formula; space group; theory; dimensionless Fröhlich parameter α (holes); Eb of the large hole polaron [meV]; mean longitudinal optical phonon energy ħω_LO [meV]; high-frequency dielectric constant ε∞ used in the polaron model; static relative permittivity εs entering the polaron model
BiZn2VO6; P-1; DFT (r2SCAN); 4.88; 262.0; 50; 4.61; 14.9